{"compound": "monoclinic ordered AgAlSe1.5S0.5", "space_group": "C2", "system": "nitrogen dopant on a selenium site (N_Se), 4c site (0.25, 0.73, 0.72), most favorable growth conditions for this defect", "method": "r2SCAN with HSE06 band edges", "remark": "further charges may be stable", "defect formation energy of the 0 charge state for EF at the valence band edge [eV]": 2.84, "defect formation energy of the -1 charge state for EF at the valence band edge [eV]": 3.38}
{"compound": "monoclinic SnHgCu2Se3S", "space_group": "Cm", "system": "iron dopant on a tin site (Fe_Sn), growth conditions giving the lowest defect formation energy", "method": "r2SCAN with HSE06 band edges", "remark": "further charges may be stable", "defect formation energy of the 0 charge state for EF at the valence band edge [eV]": 1.12, "defect formation energy of the -1 charge state for EF at the valence band edge [eV]": 1.18, "defect formation energy of the -2 charge state for EF at the valence band edge [eV]": 2.30}
{"compound": "hexagonal ZnO", "space_group": "P6_3mc", "system": "chlorine dopant on an oxygen site (Cl_O), 2b site (1/3, 2/3, 0.29), under the growth conditions most favorable for the defect", "method": "r2SCAN with HSE06 band edges", "remark": "further charges may be stable", "defect formation energy of the +1 charge state for EF at the valence band edge [eV]": -1.54}
{"compound": "nowackiite (Zn3Cu6As4S12)", "system": "zinc-on-copper antisite defect (Zn_Cu), 9b site (0.04, 0.59, 0), under growth conditions most favorable to the defect", "method": "r2SCAN with HSE06 band edges", "remark": "further charges may be stable", "defect formation energy of the +1 charge state for EF at the valence band edge [eV]": 0.11, "defect formation energy of the 0 charge state for EF at the valence band edge [eV]": 1.11, "defect formation energy of the -1 charge state for EF at the valence band edge [eV]": 2.07}